[r²SCAN] Na2CuGaF7 (Imma): unit cell volume (Z = 4) = 542.5 Å³, volume per atom = 12.33 Å³
[PET-MAD-S 1.6 (machine-learned potential)] Mg₃Se₂Te (P3m1): unit cell volume = 344.1 Å³, number of atoms in the cell = 12
[r2SCAN+SOC] CdSn₃S₄ (P4/mmm): unit cell volume (8 atoms) = 188.2 Å³
[r2SCAN+rVV10] Ag4ZrSe4 (I-42m): unit cell volume (18 atoms) = 459.7 Å³
[r2SCAN+rVV10] Tl₂GeSe₃ (P1̄): unit cell volume = 349.1 Å³, number of atoms in the cell = 12
[r²SCAN] RaGdCuS₃ (Cmcm): unit cell volume = 584.9 Å³, number of atoms in the cell = 24
[r2SCAN+rVV10] K₃Pb₂Cl₈ (P1̄): unit cell volume (13 atoms) = 473.7 Å³
[r2SCAN+rVV10] Ag₂PoAt (P1̄): unit cell volume = 248.2 Å³, number of formula units Z = 2
[r²SCAN] fluorite-type PtGa₂: unit cell volume (12 atoms) = 209.2 Å³
[r²SCAN] ε-FeSi (P2₁3): unit cell volume (Z = 4) = 87.68 Å³
[PET-OMat-S (machine-learned potential)] geikielite (MgTiO3) (R-3): unit cell volume (hexagonal axes, Z = 6) = 316.4 Å³
[PBEsol] orthorhombic SrZrO₃ (Pnma): unit cell volume (Z = 4) = 274.3 Å³
[r²SCAN] Mg₂CoRuGe₂ (Ibam): unit cell volume = 393.1 Å³, number of formula units Z = 4
[PET-MAD-S 1.6 (machine-learned potential)] GaIn4N5 (I-4m2): unit cell volume = 293.4 Å³, number of formula units Z = 2
[r²SCAN] Li₄MgAs₂ (R3̄m): unit cell volume (hexagonal axes, Z = 3) = 342.1 Å³
[PBE] VAl (P4/mmm): unit cell volume (Z = 1) = 28.59 Å³
[LDA] Cd₃SnSeTe₃ (R3m): unit cell volume (hexagonal axes) = 630.0 Å³, number of atoms in the cell = 24
[PET-MAD-S 1.6 (machine-learned potential)] V₄C₂AsSe (P6̄m2): unit cell volume = 95.93 Å³, number of formula units Z = 1
[r²SCAN] Ga2AlPAs2 (Cm): unit cell volume = 263.3 Å³, number of formula units Z = 2, volume per atom = 21.94 Å³
[CHGNet 0.3.0 (machine-learned potential)] Be3VO4 (Pm-3m): unit cell volume (8 atoms) = 64.63 Å³
[PET-OMat-S (machine-learned potential)] ScPb₂VO₆ (P4/mmm): unit cell volume (Z = 1) = 130.1 Å³
[LDA] SnZn₄Se₅ (I4̄): unit cell volume = 482.5 Å³, number of atoms in the cell = 20, volume per atom = 24.13 Å³
[PET-MAD-S 1.6 (machine-learned potential)] CdHg₃Se₃S (R3m): unit cell volume (hexagonal axes) = 687.0 Å³, number of formula units Z = 3
[rSCAN] ordered ScSb₂O₄Br₀.₅Cl₀.₅ (I4/mmm): unit cell volume (32 atoms) = 479.0 Å³